{"formula": "monoclinic indium vanadate", "sg": "C2/m, No. 12", "xc": "DFT-r2SCAN", "unit cell volume [Å³]": 662.9, "number of atoms in the cell": 48}
{"formula": "Al3AgTi2", "sg": "P3m1, No. 156", "xc": "DFT-PBEsol", "unit cell volume [Å³]": 98.56, "number of atoms in the cell": 6}
{"formula": "hcp tin", "xc": "DFT-PBEsol", "unit cell volume [Å³]": 52.19, "number of atoms in the cell": 2}
{"formula": "Sn2BaTl2Te4", "sg": "C2/m, No. 12", "xc": "DFT-HSE06", "unit cell volume (Z = 2) [Å³]": 668.7}
{"formula": "NiMnSbO6", "sg": "C2/m", "xc": "DFT-r2SCAN", "unit cell volume [Å³]": 362.5, "number of atoms in the cell": 36, "volume per atom [Å³]": 10.07}
{"formula": "CoFeLaAsN", "sg": "Cmc2_1, No. 36", "xc": "DFT-r2SCAN", "remark": "doubtful", "unit cell volume (Z = 4) [Å³]": 300.9, "volume per atom [Å³]": 15.04}
{"formula": "Al2CoRu2Nb", "sg": "Pmma, No. 51", "xc": "MS-B86bl", "unit cell volume [Å³]": 164.4, "number of formula units Z": 2}
{"formula": "Zn3CuCa2", "sg": "R-3m, No. 166", "xc": "vdW-DF-C09", "unit cell volume (hexagonal axes, Z = 3) [Å³]": 333.8}
{"formula": "NiNaN", "sg": "P4_2/mmc, No. 131", "xc": "r2SCAN+rVV10", "unit cell volume [Å³]": 84.18, "number of formula units Z": 2}
{"formula": "Al2InScO6", "sg": "P-3m1, No. 164", "xc": "DFT-HSE06", "unit cell volume (Z = 1) [Å³]": 106.0}
{"formula": "TiYSi", "sg": "P4/nmm, No. 129", "xc": "r2SCAN+SOC", "unit cell volume [Å³]": 123.6, "number of formula units Z": 2}
{"formula": "Mg2TiMnO6", "sg": "P4/mmm", "xc": "PET-OMat-S (machine-learned potential)", "remark": "not the ground state", "unit cell volume [Å³]": 108.7, "number of formula units Z": 1, "volume per atom [Å³]": 10.87}
{"formula": "CdMg3Ba2As4", "sg": "C222, No. 21", "xc": "r2SCAN+rVV10", "unit cell volume (20 atoms) [Å³]": 512.6}
{"formula": "Ge2SeTe", "sg": "Pmc2_1, No. 26", "xc": "r2SCAN+rVV10", "unit cell volume [Å³]": 209.3, "number of atoms in the cell": 8}
{"formula": "KFe2Cr2Se5", "sg": "R3m", "xc": "DFT-r2SCAN", "unit cell volume (hexagonal axes) [Å³]": 605.4, "number of formula units Z": 3, "volume per atom [Å³]": 20.18}
{"formula": "SnGe6C", "sg": "P3m1", "xc": "GFN1-xTB (tight binding)", "unit cell volume (8 atoms) [Å³]": 174.5}